Simulation summary

orthorhombic zinc nickel ruthenium oxide ZnNiRuO₄ (space group Imma); r2SCAN+U; net magnetic moment: 0.00 μB per formula unit
hexagonal potassium manganese sulfide K₆MnS₄ (space group P6₃mc); r2SCAN+rVV10; total spin moment: 0.00 μB/formula unit
cubic cesium potassium holmium chloride Cs₂KHoCl₆ (space group Fm3̄m); HSE06 (remark: another spin order may be lower); magnetic moment: 4.0 μB per formula unit
trigonal AlBaBiMn₃O₇ (space group P31c); HSE06 (remark: the magnetic order is undecided); magnetic moment: 0.00 μB/formula unit
triclinic bismuth oxide Bi₄O₇ (space group P1̄); r²SCAN; net moment: 0.00 μB/formula unit
rhombohedral strontium chromium tin oxide SrCr₂SnO₆ (space group R3); r2SCAN+U; magnetic moment per formula unit: 0.00 μB
monoclinic Ba₅O₂Sb₂ (space group Cc); r2SCAN+rVV10; magnetic moment: 0.00 μB per formula unit
cubic cadmium iron sulfide CdFe₃S₄ (space group P4̄3m); r²SCAN (remark: the magnetic order is undecided); total magnetic moment per formula unit: 0.00 μB
monoclinic lanthanum indium sulfide LaIn₃S₆ (space group P2₁/m); HSE06; net moment m per formula unit: 0.00 μB
monoclinic niobium indium carbide Nb₈InC₄ (space group C2/m); r²SCAN; net moment m per formula unit: 0.00 μB
cubic iron chromium oxide Fe₂Cr₃O₈ (space group P4₃32); r2SCAN+U (remark: the magnetic order is undecided); net moment per formula unit: 2.00 μB
triclinic zirconium niobium tungsten nitride ZrNbWN₅ (space group P1̄); r²SCAN; net moment m per formula unit: 0.00 μB
triclinic lithium copper tungsten oxide Li₂CuW₂O₈ (space group P1̄); r²SCAN; net moment per formula unit: 0.00 μB
wolframite-type iron(III) vanadate (space group P2/c); r²SCAN (remark: other calculations of this phase find no net moment); net moment per formula unit: 5.00 μB
Y2GaN3 (space group Pnma); r²SCAN; net moment: 0.00 μB/formula unit
orthorhombic yttrium manganese sulfide YMnS₃ (space group Pnma); r²SCAN; total magnetic moment per formula unit: 4.0 μB
tetragonal nickel orthotitanate (Ni₂TiO₄) (space group P4₁22); r²SCAN; net magnetic moment: 0.00 μB per formula unit
orthorhombic potassium sodium indium antimonide K₂NaInSb₂ (space group Ibam); GGA-PBE; net moment: 0.00 μB/formula unit
rhombohedral Co₃H₂O₁₀RaV₂ (space group R3̄m); r2SCAN+U; total magnetic moment: 3.00 μB/formula unit
monoclinic chromium tin oxide Cr₂SnO₈ (space group C2/m); r2SCAN+U; net moment per formula unit: 0.00 μB
orthorhombic barium titanium oxide Ba₄Ti₃O₁₀ (space group Fmm2); r2SCANh; net magnetic moment: 0.00 μB/formula unit
tetragonal lutetium nickel phosphide LuNiP (space group I4₁md); r²SCAN; magnetic moment per formula unit: 0.00 μB
trigonal sodium strontium tantalum oxide NaSr₂Ta₃O₉ (space group P3̄m1); r2SCAN+rVV10; magnetic moment: 0.00 μB per formula unit
L12 Fe₃Ge; r²SCAN; magnetic moment per formula unit: 7.79 μB